Computed values

According to DFT-PBEsol, Cs₃RbS₂ [P4̄m2, tetragonal] (at 1 GPa) has a theoretical smallest direct gap of 2.115 eV. According to r2SCAN+rVV10, amorphous Si85Sr15 oxynitride with 52% N (remark: a learned potential made the glass) has an electronic dielectric constant of 3.18 and a static dielectric constant of 8.17. According to r2SCAN+rVV10 shifted to the HSE06 gap, Na₂MgPuCl₈ [P2/m, monoclinic] has a refractive index at long wavelengths of 1.79, an electronic permittivity of 3.19, a refractive index at 589 nm of 1.91, a birefringence at long wavelengths of 0.071, a birefringence at 589 nm of 0.098 and an onset of direct absorption at 1 per μm of 2.25 eV. According to DFT (r2SCAN), TbPd₂Si [Pnma, orthorhombic] has a states at the Fermi level of 0.35 per eV per atom. At the DFT (r2SCAN) level, Na2Se2O7 [P-1] shows a strongest infrared line of 646 cm-1, a strongest infrared line's intensity of 625 km/mol, a total infrared intensity of 3556 km/mol and a highest polar longitudinal frequency of 999 cm-1. At the r2SCAN+rVV10 level, BaAl₂Te₄ [P4/nbm, tetragonal] shows a rms displacement at 298 K (Ba, c) of 0.152 Å, a rms displacement at 298 K (Ba, perpendicular to c) of 0.119 Å, a rms displacement at 298 K (Al, c) of 0.099 Å, a rms displacement at 298 K (Al, perpendicular to c) of 0.124 Å, a rms displacement at 298 K (Te, c) of 0.110 Å and a rms displacement at 298 K (Te, perpendicular to c) of 0.122 Å. According to hybrid DFT (HSE06), electrons in HoOCl [P4/nmm] has a highest power factor over relaxation time (with a coefficient of at least 100 microvolt per K, 300 K) of 6.9 ×10¹⁰ W/(m K² s). According to DFT (r2SCAN), Ag₃(SeO₄)F [P4̄3m, cubic] has a strongest infrared line of 813 cm-1, a strongest infrared line's intensity of 1791 km/mol, a total infrared intensity of 2977 km/mol and a highest polar longitudinal frequency of 849 cm-1. At the DFT (r2SCAN) level, Mg₂Ir₂Sn [C2/c, monoclinic] shows a resistivity times mean free path along worst axis of 116 ×10⁻¹⁶ Ω m². According to r2SCAN+rVV10, a-Al₂O₃–La₂O₃ (60 mol% Al₂O₃, 40 mol% La₂O₃) (remark: a learned potential made the glass) has a mean Born charge (Al) of 2.67 e, a mean Born charge (La) of 3.97 e and a mean Born charge (O) of -2.12 e. According to DFT (r2SCAN), HfMn₃Pt₁₂ [P4/mmm, tetragonal] has a shear modulus of 94.2 GPa, a Young's modulus of 249 GPa, a Poisson ratio of 0.32, a density of 18.3 g/cm³, a hydrostatic bulk modulus of 231 GPa and a universal anisotropy index of 0.36. At the DD-r2SCANH with spin-orbit coupling level, cesium magnesium chloride (CsMgCl₃) [P6₃/mmc, hexagonal] shows an excess of the least direct gap over the band gap by DD-r2SCANH of 0.00 eV.